Q: What does r2SCAN+rVV10 give for orthorhombic BiAgCs2 in Cmme, #67?
A: The volume of the unit cell is 702.2 Å³ and the number of formula units Z is 4.

Task: estimate the SevenNet-l3i5 (machine-learned potential) result for monoclinic Co3PdGeSi3 in Pm, #6 (remark: doubtful: it relaxed to a cell whose proportions differ from the given one's by over 8%).
Answer: volume of the unit cell (Z = 1) 103.5 Å³

Task: estimate the PBEsol result for cubic InSrF6 in Fm-3m, #225.
Answer: volume of the unit cell (Z = 4) 713.1 Å³

Q: What does r²SCAN give for hexagonal NiCoCu6 in P-6m2, #187?
A: The volume of the unit cell (Z = 1) is 90.17 Å³ and the volume per atom is 11.27 Å³.

Q: What does PBEsol give for monoclinic Ag2YLaCa2Te6 in C2/m, #12?
A: The volume of the unit cell is 704.2 Å³ and the number of formula units Z is 2.

Task: estimate the MS-PBEl result for NbRu2Pt in P4/mmm.
Answer: volume of the unit cell 58.52 Å³ and number of atoms in the cell 4

Q: What does r2SCAN+rVV10 give for tetragonal PtK2Br6 in P4/mnc, #128?
A: The volume of the unit cell is 530.5 Å³, the number of atoms in the cell is 18 and the volume per atom is 29.47 Å³.

Task: estimate the r²SCAN result for LaCuBeSi2S7 in P31.
Answer: volume of the unit cell (Z = 3) 744.8 Å³

Task: estimate the PET-OMAD-S (machine-learned potential) result for tetragonal CuWTi2 in P4/mmm, #123.
Answer: volume of the unit cell 59.28 Å³ and number of atoms in the cell 4

Task: estimate the SevenNet-0 (machine-learned potential) result for BaZrN2 in R-3m.
Answer: volume of the unit cell (hexagonal axes, Z = 3) 195.3 Å³ and volume per atom 16.27 Å³

Task: estimate the PET-OMat-S (machine-learned potential) result for rhombohedral Li2NaSb in R3m, #160.
Answer: volume of the unit cell (hexagonal axes, 12 atoms) 305.4 Å³

Task: estimate the r²SCAN result for tetragonal FeMnSi2 in P4/mmm, #123.
Answer: volume of the unit cell (Z = 1) 41.60 Å³

Q: What does PBEsol give for Ba4Hf3PbO12 in P4/mmm?
A: The volume of the unit cell is 293.1 Å³ and the number of atoms in the cell is 20.

Task: estimate the MACE-MPA-0 (machine-learned potential) result for Hf2CoPt3Si4 in P-4m2.
Answer: volume of the unit cell 151.4 Å³ and number of formula units Z 1

Task: estimate the r2SCAN+rVV10 result for PbNb(BF4)F6 in P1.
Answer: volume of the unit cell 185.6 Å³ and number of formula units Z 1

Task: estimate the PBEsol result for tetragonal BiCsF4 in P4/mmm, #123.
Answer: volume of the unit cell (6 atoms) 111.4 Å³

Task: estimate the r²SCAN result for orthorhombic TaH in Cccm, #66.
Answer: volume of the unit cell 81.60 Å³ and number of atoms in the cell 8

Task: estimate the r2SCAN+D3(BJ) result for rhombohedral PbIn2Br6 in R3, #146.
Answer: volume of the unit cell (hexagonal axes, Z = 3) 973.4 Å³

Task: estimate the PET-MAD-S 1.6 (machine-learned potential) result for LiAg3 in Pm-3m.
Answer: volume of the unit cell 66.44 Å³ and number of atoms in the cell 4

Q: What does PBEsol give for Cd2Bi in P6/mmm?
A: The volume of the unit cell is 74.51 Å³ and the number of formula units Z is 1.

Q: What does HSE06 give for Rb2Pd(CN)4 in P-1?
A: The volume of the unit cell (Z = 1) is 284.7 Å³.

Task: estimate the r2SCAN+rVV10 result for tetragonal ReNaO2F4 in P-421m, #113.
Answer: volume of the unit cell 220.6 Å³, number of atoms in the cell 16 and volume per atom 13.79 Å³

Task: estimate the r2SCAN+U+rVV10 result for cubic MnTl2Cl6 in Fm-3m, #225.
Answer: volume of the unit cell (Z = 4) 892.4 Å³

Task: estimate the r²SCAN result for hexagonal BeB2 in P63mc, #186.
Answer: volume of the unit cell 45.84 Å³, number of atoms in the cell 6 and volume per atom 7.640 Å³